DFT results

r2SCAN+rVV10 run on Sr2Ca2BiSbO (I4mm), at 300 K finished: frequency at 50% cumulative lattice thermal conductivity for 100 nm grains = 61 cm-1, frequency at 90% cumulative lattice thermal conductivity for 100 nm grains = 215 cm-1
r2SCAN+rVV10 run on cubic Pr3Au3Sb4 (I-43d, No. 220), calculated at 300 K finished: frequency at 50% cumulative lattice thermal conductivity for 100 nm grains = 35 cm-1, frequency at 90% cumulative lattice thermal conductivity for 100 nm grains = 94 cm-1
r2SCAN+U run on monoclinic AgMgNiF6 (C2/c, No. 15), calculated at 300 K finished: frequency at 50% cumulative lattice thermal conductivity for 100 nm grains = 70 cm-1, frequency at 90% cumulative lattice thermal conductivity for 100 nm grains = 196 cm-1
r2SCAN run on hexagonal LaSeF (P63/mmc, No. 194), calculated at 300 K finished: frequency at 50% cumulative lattice thermal conductivity for 100 nm grains = 81 cm-1, frequency at 90% cumulative lattice thermal conductivity for 100 nm grains = 136 cm-1
r2SCAN run on baddeleyite-type TiO2 (P21/c), at 600 K finished: frequency at 50% cumulative lattice thermal conductivity for 100 nm grains = 152 cm-1, frequency at 90% cumulative lattice thermal conductivity for 100 nm grains = 429 cm-1
r2SCAN run on dolomite-type SrSn(BO3)2, calculated at 600 K finished: frequency at 50% cumulative lattice thermal conductivity for 100 nm grains = 80 cm-1, frequency at 90% cumulative lattice thermal conductivity for 100 nm grains = 196 cm-1
r2SCAN run on triclinic BaAlSi5O2N7 (P1, No. 1), calculated at 300 K finished: frequency at 50% cumulative lattice thermal conductivity for 100 nm grains = 214 cm-1, frequency at 90% cumulative lattice thermal conductivity for 100 nm grains = 456 cm-1
r2SCAN+U run on monoclinic Mg2MnNb2O8 (C2/c, No. 15), calculated at 300 K finished: frequency at 50% cumulative lattice thermal conductivity for 100 nm grains = 87 cm-1, frequency at 90% cumulative lattice thermal conductivity for 100 nm grains = 324 cm-1
r2SCAN+U run on ErMnO3 (Pnma), at 600 K finished: frequency at 50% cumulative lattice thermal conductivity for 100 nm grains = 78 cm-1, frequency at 90% cumulative lattice thermal conductivity for 100 nm grains = 460 cm-1
r2SCAN run on tetragonal VPt (P4/mmm, No. 123), calculated at 300 K finished: frequency at 50% cumulative lattice thermal conductivity for 100 nm grains = 117 cm-1, frequency at 90% cumulative lattice thermal conductivity for 100 nm grains = 205 cm-1